r2SCAN predicts that the (103) surface of tetragonal NbNiGe2 in P4/nmm, No. 129 has a surface energy of 1.74 J/m².